When Ca6Al7O16F (I-42d) is calculated with r²SCAN, the formation energy relative to the convex hull is 0.0 meV/atom, the atomization energy per atom is 6.17 eV/atom and the theoretical density is 2.74 g/cm³. In the lab, Ca6Al7O16F (I-43d) shows a density of 2732 kg/m³, or 2.732 g/cm³ (X-ray density).
We ran r²SCAN+U on Ba3In2PuO9 (P-3m1) and found that its formation energy relative to the convex hull is 0.0 meV/atom and its theoretical density is 7.44 g/cm³.